compound; space group; system; theory; remark; result; observed
Cs3Rh6Bi2As4; I4/mmm; -; r²SCAN; -; "root-mean-square Fermi velocity 5.22 10⁵ m/s; ratio of the middle to the lowest plasma frequency 5.3"; -
CaScSi; I4/mmm; -; r²SCAN; -; computed band gap 0.00 eV; -
K2Ca2OTe2; I4/mmm; -; HSE; -; computed least direct gap 3.88 eV; -
NaAg2; Fd-3m; +0.5% biaxial strain in the (001) plane; GGA-PBEsol; -; "density 6.521 g/cm³; mean distance to the nearest neighbour 2.932 Å; shortest distance from Na to its first shell of neighbours 3.244 Å; longest distance from Na to its first shell of neighbours 3.405 Å; strain normal to the (001) plane -0.513 %"; -
BaMg3Pd2; P6/mmm; -; GGA-PBEsol; -; energy of formation -0.45 eV per atom; -
BeTiO3; Amm2; -; r²SCAN; -; electronic permittivity by r2SCAN 3.66; -
MgS3; Fdd2; -; r²SCAN; -; "largest coupling of a longitudinal thickness vibration 0.3 %; largest longitudinal piezoelectric strain coefficient 3.5 pC/N; largest longitudinal piezoelectric stress coefficient 0.13 C/m²; largest transverse coefficient e31,f of a clamped film 0.11 C/m²; largest longitudinal piezoelectric voltage coefficient 42.0 mV m/N; largest harvesting figure e31,f²/ε 0.1 GPa"; -
MgZn4S4Se; R3m; -0.75% uniaxial strain along [1-100]; GGA-PBEsol; -; "hole mass (harmonic mean over directions) 0.419 m_e; energy relative to the unstrained cell 0.315 meV/atom; uniaxial stress, positive in tension -0.584 GPa"; -
HfW7Os2; P4/mmm; -; r²SCAN; -; net moment 0.00 μB per atom; -
MnNi3Ge; P4/nmm; -; GGA-PBE; -; net moment 0.00 μB per atom; -
SiSn; R3m; -; LDA; doubtful; density of states within about 0.2 eV of the Fermi level 0.098 states/eV per atom; -
CuAu-ordered In0.5Ga0.5P; P-4m2; -1% biaxial strain in the (001) plane; HSE06@PBE; -; computed band gap 1.53 eV; unstrained In0.5Ga0.5P (phase not stated): band gap = 1.8 eV
Mg2NiCd2Zn; F222; +2% uniaxial strain along [100], other dimensions held; PET-OMat-S (machine-learned potential); -; "energy relative to the unstrained cell 2.011 meV/atom; uniaxial stress, positive in tension 1.703 GPa"; -
simmonsite (Na2LiAlF6); -; -; r²SCAN; -; "shear modulus 36.7 GPa; Young's modulus 93 GPa"; -
GaSnO(BO3); Pmc21; -; r2SCAN+rVV10; -; net moment 0.00 μB per atom; -
WHfCSi; R3m; -; MACE-MPA-0 (machine-learned potential); -; bulk modulus 139 GPa; -
K2Pb2Se3; R3; -; GGA-PBEsol; -; computed band gap 1.31 eV; -
Ra2PdZrO6; R-3m; -; HSE; -; computed least direct gap 3.12 eV; -
SrRhF6; R-3m; -; r²SCAN; -; "density 4.81 g/cm³; cohesive energy 4.28 eV/atom"; -
zinc telluride; -; +0.5% biaxial strain in the (001) plane; PET-OMAD-S (machine-learned potential); -; "energy relative to the unstrained cell 0.265 meV/atom; mean in-plane stress, positive in tension 0.307 GPa"; -
NbCo6Ge3Si3; P6mm; -; MACE-MPA-0 (machine-learned potential); -; energy of formation -0.34 eV per atom; -
NbRuSi; Ima2; -; r²SCAN; -; energy of formation -0.71 eV per atom; -
β′-CdAg; -; -; WC; -; "density of states within about 0.2 eV of the Fermi level 0.250 states/eV per atom; Drude plasma energy (mean over directions) 9.240 eV; resistivity times mean free path, ρλ (mean over directions) 8.869 10⁻¹⁶ Ω m²"; -
La2AsF2Cl; P4mm; -; GGA-PBE; -; "shear modulus (Hill average) 27.97 GPa; Young's modulus (Hill average) 73.56 GPa; elastic constant C11 116.2 GPa; elastic constant C12 38.01 GPa; elastic constant C13 48.70 GPa"; -